First-principles data

Q: What does DFT-r2SCAN give for Au1 Pd2 Pt1 (R3m)?
A: The states at the Fermi level is 1.12 per eV per atom.

Q: What does r2SCAN+rVV10 give for Ga1 Sc1 Te2 (R-3m)?
A: The electrons per atom (filled shells, Sc 3d) is 1.7, the band centre from the Fermi level (filled shells, Sc 3d) is -3.10 eV, the electrons per atom (filled shells, Ga 4s) is 1.8, the band centre from the Fermi level (filled shells, Ga 4s) is -4.93 eV, the electrons per atom (filled shells, Ga 4p) is 1.3 and the electrons per atom (filled shells, Te 5s) is 1.7.

Q: What does DFT-HSE06 give for Sr4ScTi3O12 (Im-3m)?
A: The sizes of the largest moments within atomic spheres (O) is 0.11 μB.

Task: estimate the DFT-r2SCAN result for Ga2 Ir1 Sc1 (Cmcm) (remark: metallic, and in good metals electrons carry most of the heat).
Answer: bulk over shear modulus 3.38, longitudinal sound speed 4.40 km/s, transverse sound speed 2.03 km/s, mean sound speed 2.28 km/s, Debye temperature 266 K and minimum lattice thermal conductivity 0.72 W/(m K)